Crystal & Symmetry & Theory & Result \\
\hline
Al2WN4 & Pc & r2SCAN meta-GGA & unit cell volume 182.0 Å³; number of formula units Z 2; volume per atom 13.00 Å³ \\
NbZrSTe$_{3}$ & P3m1 & vdW-DF3-opt2 & unit cell volume 155.3 Å³; number of formula units Z 1 \\
AgTeI & C2/m & r2SCAN meta-GGA & unit cell volume (Z = 4) 396.2 Å³ \\
RhCu$_{2}$Ga & P4/mmm & SevenNet-0 (machine-learned potential) & unit cell volume (4 atoms) 51.98 Å³ \\
zinc blende Si$_{0.5}$Ge$_{0.5}$ & - & GGA-PBE & unit cell volume 180.2 Å³; number of atoms in the cell 8; volume per atom 22.53 Å³ \\
ferroelectric LiTaO$_{3}$ & - & r2SCAN meta-GGA & unit cell volume (hexagonal axes) 315.3 Å³; number of formula units Z 6 \\
WP & Fm$\bar{3}$m & GGA-PBE & unit cell volume (Z = 4) 121.6 Å³ \\
K$_{3}$PO$_{4}$ & Pmmn & r2SCAN meta-GGA & unit cell volume 265.3 Å³; number of atoms in the cell 16 \\
BaSe$_{2}$Mo$_{2}$O$_{11}$ & Cmc2$_{1}$ & PET-MAD-S 1.6 (machine-learned potential) & unit cell volume (64 atoms) 988.1 Å³ \\
Mo$_{2}$Fe$_{3}$Ni$_{4}$ & C2/m & GGA-PBEsol & unit cell volume 205.7 Å³; number of atoms in the cell 18 \\
LaYGa2O6 & P4/mmm & MACE-MPA-0 (machine-learned potential) & unit cell volume 116.6 Å³; number of formula units Z 1 \\
Cs$_{4}$Ga$_{3}$BTe$_{8}$ & Cc & r2SCAN+rVV10 & unit cell volume (64 atoms) 2387 Å³ \\